Calculated properties

r²SCAN predicts that Hf3Pd2ZnAl3 (P-62m) has a spectral position of the reflectivity minimum of 530 nm and a dip reflectivity R_dip of 53 %.

r²SCAN+U+rVV10 predicts that NaTl2MnCl6 (I4/m) has a mean Mn spin magnetic moment including the spin polarization it induces of 4 μB.

r²SCAN+rVV10 predicts that hexagonal W3MoS8 (P-6m2) (at 600 K) has a frequency below which phonons contribute 50% of κL of 112 cm-1 and a frequency below which phonons contribute 90% of κL of 150 cm-1.

r²SCAN gives TiNbNi6 (P-6m2) a n(Ti 3d) per atom summed over filled states of 2.9, a DOS-weighted average of E − EF over occupied Ti 3d states of -2.82 eV, a n(Nb 4d) per atom summed over filled states of 4.4, a DOS-weighted average of E − EF over occupied Nb 4d states of -3.58 eV, a n(Ni 3d) per atom summed over filled states of 8.8 and a DOS-weighted average of E − EF over occupied Ni 3d states of -2.40 eV.